Simulation summary

When Ba₂Ru₂Si₂C in C2/m, no. 12 is calculated with r2SCAN meta-GGA, the Drude plasma frequency is 3.15 eV, the Fermi velocity v_F (rms) is 5.12 ×10⁵ m/s, the ρ·λ is 26.4 ×10⁻¹⁶ Ω m², the smallest principal plasma frequency is 2.06 eV, the largest principal plasma frequency is 4.12 eV and the best-axis ρλ is 16.5 ×10⁻¹⁶ Ω m². We ran r2SCAN meta-GGA on BaRu₄B₄ in P4₂/n, no. 86 and found that its volume per atom is 13.1 Å3/atom. When Li₂HfZn₃ in P4/mmm, no. 123 is calculated with r2SCAN meta-GGA, the lowest Γ-point phonon frequency excluding acoustic modes (imaginary reported as negative) is 78.04 cm⁻¹. When NbV₆Mo₂(001) in C2/m, no. 12 (8.7 Å slab) is calculated with r2SCAN+D3(BJ)-ATM+SOC, the average DOS within approximately ±0.2 eV of the Fermi level is 1.310 states/eV per atom. When Sr3Zn2In2Ge4 in P-3m1 is calculated with r2SCAN meta-GGA, the number of 4s electrons per germanium atom in filled states is 1.6, the E_F-referenced center of mass of the occupied Ge 4s partial DOS is -8.56 eV, the number of 4p electrons per germanium atom in filled states is 3.8 and the E_F-referenced center of mass of the occupied Ge 4p partial DOS is -2.44 eV. We ran r2SCAN meta-GGA on Mg₃Nb₆O₁₁(011̄1) in P3̄m1, no. 164 (remark: may be polar) and found that its E_surf is 1.67 J/m^2. We ran evGW0@r2SCAN on BaCu₂HfS₄ in I222, no. 23 (-2.4% uniaxial deformation along [100]) and found that its computed minimum vertical band gap is 2.758 eV. When 1T-platinum diselenide in P3̄m1, no. 164 (shear strain of +0.75% between the [112̄0] and [0001] directions) is calculated with optB88-vdW (remark: without LO-TO splitting), the top zone-centre optical mode is 216 cm⁻¹. When electrons in Au3NbTe2Se2 in Cmm2 is calculated with r2SCAN+SOC (remark: The undoped crystal's own electrons and holes change the coefficient by 10 μV/K or more up to 10¹⁸ per cm³ at 900 K, and the second set's often at heavier doping and lower temperature too. Those values hang on the gap, and on giving electrons and holes the same relaxation time. r2SCAN usually makes a gap too narrow. HSE06 gives these bands a gap of 1.46 eV), the thermopower at 300 K for a doping level of 1e+18 cm⁻³ is -430 uV/K, the thermopower at 300 K for a doping level of 1e+19 cm⁻³ is -246 uV/K, the thermopower at 300 K for a doping level of 1e+20 cm⁻³ is -141 uV/K and the thermopower at 300 K for a doping level of 1e+21 cm⁻³ is -96 uV/K. We ran HSE06 hybrid DFT on Sc₃As₂Se in C2/m, no. 12 (ordered C2/m structure) (remark: doubtful: it includes the strain energy of another functional's geometry) and found that its energy relative to the Immm ordering is 0.443 meV per atom. We ran r2SCAN+rVV10 on C22H28Cd3N2O14P2 in P-1 and found that its hole mass m_h at 13° off the b-axis is 7.1 mₑ, its hole effective mass at 10° from the a* axis is 14 mₑ and its hole mass 20° off the ab-plane normal is 18 mₑ. We ran r2SCAN+rVV10 on CaAgBi in P6₃mc, no. 186 and found that its shear modulus is 28 GPa and its elastic modulus is 72 GPa. We ran r2SCAN+rVV10 on Ba₄P₂O(101) in I4/mmm, no. 139 (outermost layer half a layer of BaO, subsurface Ba, from the bulk band edges) and found that its conduction band minimum below the vacuum level is 1.29 eV. When tetragonal AgGaS₂(110) deposited on SiO₂(101) [P4₁2₁2] is calculated with r2SCAN+rVV10, the shortest interatomic distance across the interface is 1.81 Å and the potential step due to the interface dipole is -1.95 eV. When Y4CGa2 in I4/mmm is calculated with r2SCAN meta-GGA, the B_0 is 69 GPa. When As substituting for O (4-fold site) in In2Si2O7 in Fd-3m (1 in 28) is calculated with r2SCAN meta-GGA, the ΔE_sub is 9.57 eV.